In$_3$MnNa$_3$O$_8$ (R$\bar{3}$m, No. 166) by r2SCAN+U shifted to the HSE06 gap → refractive index n (λ → ∞) 1.93, ion-clamped dielectric constant 3.73, n at 589 nm 1.99, long-wavelength Δn 0.149, birefringence (λ = 589 nm) 0.171, Abbe no. 21
potassium polonide (Fm$\bar{3}$m, No. 225) by r2SCAN shifted to the HSE06 gap with spin–orbit coupling → refractive index n (λ → ∞) 2.03, ion-clamped dielectric constant 4.11, n at 589 nm 2.32, photon energy hν at the 1 per micron onset of direct absorption 1.84 eV, computed energy difference ΔE (absorption onset minus band gap) 0.06 eV, photon energy hν at the 10 per micron onset of direct absorption 2.89 eV
V$_2$HfNa$_3$Se$_6$ (C2/m, No. 12) by r2SCAN shifted to the HSE06 gap → refractive index n (λ → ∞) 2.75, ion-clamped dielectric constant 7.55, n at 589 nm 2.63, long-wavelength Δn 0.699, birefringence (λ = 589 nm) 0.493, photon energy hν at the 1 per micron onset of direct absorption 1.29 eV
InK$_3$Cl$_6$ (P2$_1$/c, No. 14) by r2SCAN+rVV10 shifted to the HSE06 gap → refractive index n (λ → ∞) 1.67, ion-clamped dielectric constant 2.79, n at 589 nm 1.70, long-wavelength Δn 0.007, birefringence (λ = 589 nm) 0.007, Abbe no. 41
CdPdTeO6 (P-31c) by r2SCAN shifted to the HSE06 gap → refractive index n (λ → ∞) 2.27, ion-clamped dielectric constant 5.15, n at 589 nm 2.39, long-wavelength Δn 0.239, birefringence (λ = 589 nm) 0.291, Abbe no. 13
schafarzikite-type NiSb$_2$O$_4$ by r2SCAN+U shifted to the HSE06 gap → refractive index n (λ → ∞) 2.14, ion-clamped dielectric constant 4.57, n at 589 nm 2.22, long-wavelength Δn 0.038, birefringence (λ = 589 nm) 0.049, Abbe no. 18
copper(II) tantalate (Immm, No. 71) by r2SCAN shifted to the HSE06 gap → refractive index n (λ → ∞) 2.16, ion-clamped dielectric constant 4.67, n at 589 nm 2.23, long-wavelength Δn 0.210, birefringence (λ = 589 nm) 0.232, Abbe no. 24
CsPrC$_2$O$_6$ (P$\bar{1}$, No. 2) by r2SCAN shifted to the HSE06 gap → refractive index n (λ → ∞) 1.67, ion-clamped dielectric constant 2.80, n at 589 nm 1.69, long-wavelength Δn 0.062, birefringence (λ = 589 nm) 0.065, Abbe no. 58
Cs$_6$O$_2$BrCl (R3, No. 146) by r2SCAN+rVV10 shifted to the HSE06 gap → refractive index n (λ → ∞) 1.74, ion-clamped dielectric constant 3.01, n at 589 nm 1.79, long-wavelength Δn 0.018, birefringence (λ = 589 nm) 0.006, photon energy hν at the 1 per micron onset of direct absorption 3.13 eV
MnFr$_3$Cl$_5$ (I4/mcm, No. 140) by r2SCAN+U+rVV10 shifted to the HSE06 gap → refractive index n (λ → ∞) 1.68, ion-clamped dielectric constant 2.82, n at 589 nm 1.70, long-wavelength Δn 0.001, birefringence (λ = 589 nm) 0.001, Abbe no. 46
LaLi$_2$CsI$_6$ (R$\bar{3}$, No. 148) by r2SCAN+rVV10 shifted to the HSE06 gap → refractive index n (λ → ∞) 1.81, ion-clamped dielectric constant 3.28, n at 589 nm 1.86, long-wavelength Δn 0.022, birefringence (λ = 589 nm) 0.028, Abbe no. 24
MoCsF$_5$ (C2/c, No. 15) by r2SCAN+U shifted to the HSE06 gap → refractive index n (λ → ∞) 1.55, ion-clamped dielectric constant 2.41, n at 589 nm 1.57, long-wavelength Δn 0.063, birefringence (λ = 589 nm) 0.067, Abbe no. 41
UMgSr$_2$O$_6$ (P2$_1$/c, No. 14) by r2SCAN shifted to the HSE06 gap → refractive index n (λ → ∞) 1.94, ion-clamped dielectric constant 3.78, n at 589 nm 1.98, long-wavelength Δn 0.013, birefringence (λ = 589 nm) 0.014, Abbe no. 34
Na2Pb3NpSe6 (C2/m) by r2SCAN+rVV10 shifted to the HSE06 gap → refractive index n (λ → ∞) 2.88, ion-clamped dielectric constant 8.32, n at 589 nm 3.30, long-wavelength Δn 0.151, birefringence (λ = 589 nm) 0.291, photon energy hν at the 1 per micron onset of direct absorption 1.81 eV
CmB$_3$O$_6$ (C2/c, No. 15) by r2SCAN shifted to the HSE06 gap → refractive index n (λ → ∞) 1.73, ion-clamped dielectric constant 3.01, n at 589 nm 1.75, long-wavelength Δn 0.066, birefringence (λ = 589 nm) 0.069, Abbe no. 82
titanium triselenide (P2$_1$/m, No. 11) by r2SCAN+rVV10 shifted to the HSE06 gap → refractive index n (λ → ∞) 3.64, ion-clamped dielectric constant 13.2, n at 589 nm 4.06, long-wavelength Δn 0.808, birefringence (λ = 589 nm) 1.816, photon energy hν at the 1 per micron onset of direct absorption 1.14 eV
Ag$_6$Se$_2$ClF (R3, No. 146) by r2SCAN shifted to the HSE06 gap → refractive index n (λ → ∞) 2.97, ion-clamped dielectric constant 8.82, n at 589 nm 3.14, long-wavelength Δn 0.124, birefringence (λ = 589 nm) 0.482, photon energy hν at the 1 per micron onset of direct absorption 1.64 eV
RbNaPu2Cl8 (P2/m) by r2SCAN+rVV10 shifted to the HSE06 gap → refractive index n (λ → ∞) 1.65, ion-clamped dielectric constant 2.72, n at 589 nm 1.67, long-wavelength Δn 0.072, birefringence (λ = 589 nm) 0.078, Abbe no. 49
C$_9$H$_9$FN$_2$O (P$\bar{1}$, No. 2) by r2SCAN+rVV10 shifted to the HSE06 gap → refractive index n (λ → ∞) 1.81, ion-clamped dielectric constant 3.29, n at 589 nm 1.89, long-wavelength Δn 0.614, birefringence (λ = 589 nm) 0.740, Abbe no. 14
osmium trioxide difluoride (P2$_1$/c, No. 14) by r2SCAN+rVV10 shifted to the HSE06 gap → refractive index n (λ → ∞) 2.17, ion-clamped dielectric constant 4.73, n at 589 nm 2.28, long-wavelength Δn 0.393, birefringence (λ = 589 nm) 0.468, Abbe no. 15
C7H3BaNO4 (C2/c) by r2SCAN+rVV10 shifted to the HSE06 gap → refractive index n (λ → ∞) 1.79, ion-clamped dielectric constant 3.19, n at 589 nm 1.82, long-wavelength Δn 0.204, birefringence (λ = 589 nm) 0.230, Abbe no. 27
NbPa$_3$Na$_4$N$_8$ (R$\bar{3}$m, No. 166) by r2SCAN shifted to the HSE06 gap with spin–orbit coupling → refractive index n (λ → ∞) 2.58, ion-clamped dielectric constant 6.65, n at 589 nm 2.81, long-wavelength Δn 0.547, birefringence (λ = 589 nm) 0.704, photon energy hν at the 1 per micron onset of direct absorption 2.61 eV
Fr2PdTe2 (Immm) by r2SCAN+rVV10 shifted to the HSE06 gap → refractive index n (λ → ∞) 2.63, ion-clamped dielectric constant 6.92, n at 589 nm 3.76, long-wavelength Δn 0.817, birefringence (λ = 589 nm) 2.622, photon energy hν at the 1 per micron onset of direct absorption 2.08 eV
C$_7$H$_8$N$_2$OS$_2$ (P$\bar{1}$, No. 2) by r2SCAN+rVV10 shifted to the HSE06 gap → refractive index n (λ → ∞) 2.03, ion-clamped dielectric constant 4.14, n at 589 nm 2.26, long-wavelength Δn 0.898, birefringence (λ = 589 nm) 1.340, photon energy hν at the 1 per micron onset of direct absorption 2.91 eV
PmNd$_2$Rb$_3$S$_6$ (C2/m, No. 12) by r2SCAN+rVV10 shifted to the HSE06 gap → refractive index n (λ → ∞) 2.16, ion-clamped dielectric constant 4.66, n at 589 nm 2.27, long-wavelength Δn 0.105, birefringence (λ = 589 nm) 0.133, Abbe no. 14
C$_7$H$_{14}$N$_2$O$_4$ (P$\bar{1}$, No. 2) by r2SCAN+rVV10 shifted to the HSE06 gap → refractive index n (λ → ∞) 1.60, ion-clamped dielectric constant 2.56, n at 589 nm 1.62, long-wavelength Δn 0.154, birefringence (λ = 589 nm) 0.164, Abbe no. 48
TiPdO$_4$ (I4$_1$md, No. 109) by r2SCAN shifted to the HSE06 gap → refractive index n (λ → ∞) 2.82, ion-clamped dielectric constant 7.96, n at 589 nm 3.12, long-wavelength Δn 0.186, birefringence (λ = 589 nm) 0.189, photon energy hν at the 1 per micron onset of direct absorption 2.56 eV
CaP$_6$N$_{12}$H$_4$ (Cmce, No. 64) by r2SCAN shifted to the HSE06 gap → refractive index n (λ → ∞) 1.90, ion-clamped dielectric constant 3.60, n at 589 nm 1.92, long-wavelength Δn 0.030, birefringence (λ = 589 nm) 0.035, Abbe no. 49
CdHgCl$_2$ (R$\bar{3}$m, No. 166) by r2SCAN+rVV10 shifted to the HSE06 gap → refractive index n (λ → ∞) 2.11, ion-clamped dielectric constant 4.46, n at 589 nm 2.24, long-wavelength Δn 0.138, birefringence (λ = 589 nm) 0.203, photon energy hν at the 1 per micron onset of direct absorption 3.26 eV
PdSe$_2$S$_4$Cl$_2$ (P$\bar{1}$, No. 2) by r2SCAN+rVV10 shifted to the HSE06 gap → refractive index n (λ → ∞) 2.48, ion-clamped dielectric constant 6.15, n at 589 nm 2.71, long-wavelength Δn 0.582, birefringence (λ = 589 nm) 0.741, photon energy hν at the 1 per micron onset of direct absorption 2.39 eV
KFr$_3$Cl$_4$ (Cmmm, No. 65) by r2SCAN+rVV10 shifted to the HSE06 gap → refractive index n (λ → ∞) 1.60, ion-clamped dielectric constant 2.57, n at 589 nm 1.62, long-wavelength Δn 0.001, birefringence (λ = 589 nm) 0.001, Abbe no. 47
GeSi$_2$H (P$\bar{3}$m1, No. 164) by r2SCAN+rVV10 shifted to the HSE06 gap → refractive index n (λ → ∞) 2.99, ion-clamped dielectric constant 8.92, n at 589 nm 3.30, long-wavelength Δn 0.340, birefringence (λ = 589 nm) 0.462, photon energy hν at the 1 per micron onset of direct absorption 1.46 eV